Simulation summary

formula & space group & case & theory & remark & result & measured \\
\hline
Ca3P3N7 & P2/c & holes & HSE06 with spin–orbit coupling & - & (S²σ/τ)_max at room temperature 15 ×10¹⁰ W/(m K² s); (S²σ/τ)_max at T = 600 K 27 ×10¹⁰ W/(m K² s); (S²σ/τ)_max at T = 900 K 34 ×10¹⁰ W/(m K² s) & - \\
AlRu2Mo & P4/mmm & - & DFT (LDA) & doubtful: it includes the strain energy of another functional's geometry & E_f -0.3 eV atom⁻¹ & - \\
CuLi3F6 & Pna21 & - & DFT-r2SCAN & - & magnetization M 0.2 μB per atom & - \\
B1 silver fluoride & - & - & DFT-HSE06 & - & theoretical smallest direct gap 3.05 eV; theoretical SOC-corrected band gap 1.31 eV; theoretical minimum direct band gap with spin-orbit coupling 2.91 eV & smallest direct gap = 4.63 eV (single crystal, direct transition at zone centre), band gap = 2.8 eV (rocksalt, indirect) \\
Zn4MgSe5 & P3m1 & - & DFT-r2SCAN & - & average self-force constant of Mg 113 N/m; average self-force constant of Zn 95 N/m; average self-force constant of Se 130 N/m & - \\
scheelite hafnium germanate & - & - & LAK & - & theoretical VBM–CBM gap 5.1 eV & - \\
GeSb2Se4 & R3m & hole transport & r2SCAN with spin–orbit coupling & The undoped crystal's own electrons and holes change the coefficient by 10 μV/K or more up to 10¹⁹ per cm³ at 300 K, up to 10²⁰ at 600 K and up to 10²⁰ at 900 K, and the second set's often at heavier doping and lower temperature too. Those values, of which some even have their sign reversed, hang on the gap, and on giving electrons and holes the same relaxation time. r2SCAN usually makes a gap too narrow. HSE06 gives these bands a gap of 0.08 eV & Seebeck coefficient S at room temperature and doping concentration 1e+18 cm⁻³ 61 μV K⁻¹; Seebeck coefficient S at room temperature and doping concentration 1e+19 cm⁻³ 157 μV K⁻¹; Seebeck coefficient S at room temperature and doping concentration 1e+20 cm⁻³ 75 μV K⁻¹; Seebeck coefficient S at room temperature and doping concentration 1e+21 cm⁻³ 26 μV K⁻¹ & - \\
chromium metaphosphate (CrP3O9) & P21/c & - & r2SCAN+U & - & √⟨u_a²⟩ of O at 298 K 0.109 Å; r.m.s. amplitude of vibration of oxygen parallel to the b axis at 298 K 0.108 Å; r.m.s. amplitude of thermal vibration of O along the c-axis at T = 298 K 0.106 Å & - \\
Ge2SSeTe2 & P3m1 & - & vdW-DF-cx & - & lowest optical-branch frequency at the BZ center (negative for an imaginary mode) 19.69 cm⁻¹ & - \\
BiSm3Rb4S8 & R-3m & - & r2SCAN+rVV10 shifted to the HSE06 gap & 4f levels left out & threshold energy for direct absorption of 1 per micrometer 3.53 eV; theoretical absorption onset energy minus bandgap 0.43 eV; threshold energy for direct absorption of 10 per micrometer 3.95 eV; optical absorption coefficient for vertical transitions at a wavelength of 589 nm 0.00 per μm; η_max of an ideal 0.5 μm thick solar cell (direct transitions only) 1.0 % & - \\
wolframite-type scandium tantalate & P2/c & oxygen vacancy (V_{O}), site 4g at 0.28 0.39 0.06 & r2SCAN with HSE06 band edges & further charges may be stable & luminescence band width at room temperature for capture of a hole by the defect with charge +1 0.70 eV & - \\
RhLaGeF & P4/nmm & - & DFT-r2SCAN & - & bulk modulus 111 GPa & - \\
Cd4MgCeBa3LiAs7 & R3m & - & Boltzmann equation in the hybrid HSE06 & - & off-diagonal share of the lattice thermal conductivity at room temperature in an HSE06 BTE calculation 4.80 %; κph anisotropy ratio (max/min, 300 K, HSE06-BTE) 1.81; lowest directional lattice thermal conductivity at room temperature from the Boltzmann transport equation with HSE06 1.71 W m⁻¹ K⁻¹; HSE06-BTE average phonon linewidth normalized by frequency at room temperature 2.05 %; directionally averaged HSE06 κL at room temperature 2.64 W m⁻¹ K⁻¹ & - \\
Zn4CaSr & F-43m & - & DFT-r2SCAN & - & R at λ = 450 nm 71 %; R at λ = 550 nm 67 %; R at λ = 633 nm 81 %; R at λ = 650 nm 82 % & - \\
α-alane (aluminum hydride) & - & - & DFT-r2SCAN & - & Vzz(Al) -0.03 ×10²¹ V/m²; asymmetry parameter of the electric field gradient at Al 0.00; absolute value of eQV_zz/h at the aluminum nucleus 0.108 MHz; highest-frequency Al NQR line 0.032 MHz; Vzz(H) 1.34 ×10²¹ V/m²; asymmetry parameter of the electric field gradient at H 0.14 & - \\
Sc8As3PSe3 & R-3m & - & DFT-r2SCAN & - & real relative permittivity (n² − k²) at 633 nm 2.7; imaginary permittivity ε″ at 633 nm 4.8 & - \\
NaBrCl3 & P1 & - & r2SCAN+rVV10 & - & distance to the convex hull 71 meV per atom; cohesive energy 2.19 eV atom⁻¹; crystallographic density Dx 2.53 g/cm³ & - \\
CuAg4 & I4/mmm & neutral antisite copper on the silver sublattice (Cu_{Ag}) (next to 8 Ag and 4 Cu), 25-atom cell & HSEsol & - & density of states within about 0.4 eV of the Fermi energy 0.224 states/eV per atom & - \\
Nb5Se4(110) on top of SrMg2Sb2(10-11) & - & - & r2SCAN+rVV10 & this method failed a lab check: work of separation & work of separation W_sep 0.66 J/m² & - \\
NiNb4Si & P4/mcc & - & DFT-r2SCAN & - & density of states at the Fermi level 0.86 per eV per atom & - \\
PtPd2Co & P4mm & - & DFT-r2SCAN & - & N(EF) including spin-orbit coupling 0.90 per eV per atom & - \\
AlMn2V6 & C2/m & - & DFT-r2SCAN & - & average atomic basin volume of vanadium from Bader analysis 12.5 Å3; average atomic basin volume of manganese from Bader analysis 15.6 Å3; average atomic basin volume of aluminum from Bader analysis 13.1 Å3 & - \\
Zn2HgTe3 & Cc & - & HSE06 with spin–orbit coupling & - & intrinsic Seebeck coefficient at 600 K -630 μV K⁻¹; intrinsic Seebeck coefficient at 900 K -404 μV K⁻¹ & - \\
Pt3Ge4 & R-3m & - & DFT-r2SCAN & - & shear modulus of elasticity 28.0 GPa; elastic modulus (E) 78.9 GPa; Poisson's ratio (μ) 0.41; crystallographic density Dx 11.8 g/cm³; incompressibility K 145 GPa; universal anisotropy index A^U 2.6 & - \\